Computed values

ordered IrNiGe₁.₅Si₀.₅ [Pm] | PET-OMat-S (machine-learned potential) | conventional cell volume (8 atoms): 117.6 Å³
barium zinc silicide (BaZn₂Si₂) [I4/mmm] | r2SCAN+rVV10 | conventional cell volume: 201.5 Å³ | number of formula units Z: 2
AlAsPSb [Pmm2] | DFT-PBEsol | conventional cell volume (Z = 3): 302.7 Å³
sodium lithium oxide (Na₃LiO₂) [P4̄m2] | SevenNet-l3i5+D3(BJ) (machine-learned potential) | conventional cell volume: 74.60 Å³ | number of formula units Z: 1